We ran PBEsol on Zn$_2$BeHg$_2$MgS$_6$ in Cm and found that its volume of the conventional unit cell is 494.1 Å³, its number of atoms in the cell is 24 and its volume per atom is 20.59 Å³. We ran LDA on β-BiKS$_2$ and found that its volume of the conventional unit cell (hexagonal axes, Z = 3) is 308.7 Å³. When Sn$_3$ZnRh$_4$Ca$_2$ in P$\bar{4}$m2 is calculated with r2SCAN, the volume of the conventional unit cell (10 atoms) is 204.9 Å³. When Bi$_2$Eu$_3$Na$_3$Sb in P$\bar{6}$2m is calculated with r2SCAN+rVV10, the volume of the conventional unit cell is 280.2 Å³ and the number of formula units Z is 1. We ran r2SCAN on Al$_7$Ga$_9$O$_{24}$ in R3 and found that its volume of the conventional unit cell (hexagonal axes) is 1096 Å³, its number of formula units Z is 3 and its volume per atom is 9.130 Å³. We ran PBE+U on MnCuAgO$_3$ in Pnna and found that its volume of the conventional unit cell (24 atoms) is 290.2 Å³ and its volume per atom is 12.09 Å³. We ran HSE06 on Al$_3$ScN$_4$ in Pmn2$_1$ and found that its volume of the conventional unit cell is 180.0 Å³, its number of formula units Z is 2 and its volume per atom is 11.25 Å³. When Ni$_4$La$_3$Si$_2$ in C2/m is calculated with SevenNet-0 (machine-learned potential), the volume of the conventional unit cell (Z = 2) is 354.4 Å³ and the volume per atom is 19.69 Å³. When xenotime-type LuPO$_4$ is calculated with r2SCAN0, the volume of the conventional unit cell is 272.4 Å³, the number of atoms in the cell is 24 and the volume per atom is 11.35 Å³. When Ag$_5$Mg$_5$Ba$_2$ in Pmmm is calculated with SevenNet-0 (machine-learned potential), the volume of the conventional unit cell is 301.3 Å³ and the number of atoms in the cell is 12. We ran PBEsol on ScInN$_2$ in C2/m and found that its volume of the conventional unit cell is 190.2 Å³ and its number of formula units Z is 4. We ran r2SCAN on V$_3$WN$_4$ in P3m1 and found that its volume of the conventional unit cell (Z = 1) is 87.12 Å³. We ran r2SCAN on AlPdY$_2$ in P4/mmm and found that its volume of the conventional unit cell is 90.56 Å³ and its number of atoms in the cell is 4. We ran mBEEF on MoCrB$_2$ in Amm2 and found that its volume of the conventional unit cell (8 atoms) is 73.55 Å³. When KAt in Fm$\bar{3}$m is calculated with HSE06, the volume of the conventional unit cell (Z = 4) is 393.5 Å³ and the volume per atom is 49.19 Å³. When Ga2N in P63mc is calculated with r2SCAN, the volume of the conventional unit cell is 74.53 Å³ and the number of atoms in the cell is 6. When KLiHg2As2 in P-3m1 is calculated with r2SCAN, the volume of the conventional unit cell (6 atoms) is 149.5 Å³. When SnIrLa in P$\bar{6}$2m is calculated with r2SCAN, the volume of the conventional unit cell (Z = 3) is 207.5 Å³. When VAg$_5$S$_4$Cl$_2$ in Amm2 is calculated with r2SCAN, the volume of the conventional unit cell (Z = 2) is 519.8 Å³. We ran r2SCAN on TiZnCu$_2$S$_4$ in I$\bar{4}$2m and found that its volume of the conventional unit cell (Z = 2) is 301.2 Å³. When GaAl$_5$As$_6$ in P31m is calculated with GFN1-xTB (tight binding), the volume of the conventional unit cell (12 atoms) is 264.4 Å³. We ran r2SCAN+rVV10 on BeCd$_4$Te$_5$ in I$\bar{4}$ and found that its volume of the conventional unit cell (20 atoms) is 633.2 Å³. When Hf2MnSe3S3 in Cm is calculated with rVV10, the volume of the conventional unit cell (Z = 2) is 413.5 Å³. When Ni$_2$LaGe$_2$ in I4/mmm is calculated with r2SCAN+SOC, the volume of the conventional unit cell (10 atoms) is 173.3 Å³.